* Fe2As3 [R-3c]: r2SCAN meta-GGA bulk modulus 102 GPa
* SrLa2O4 [Cmcm], holes: HSE06 with spin–orbit coupling Seebeck coefficient at 300 K (doping 1e+18 per cm³) 740 μV/K, Seebeck coefficient at 300 K (doping 1e+19 per cm³) 541 μV/K, Seebeck coefficient at 300 K (doping 1e+20 per cm³) 344 μV/K, Seebeck coefficient at 300 K (doping 1e+21 per cm³) 150 μV/K
* NaZn(CO3)(OH) [Pc, #7]: r2SCAN meta-GGA elastic constant (C46) 7.2 GPa
* F-43m TaRuSb(110) on C2/m AlNbO4(110): r2SCAN+rVV10 with HSE06 band edges valence offset (film less substrate) 3.58 eV, conduction offset (film less substrate) -0.29 eV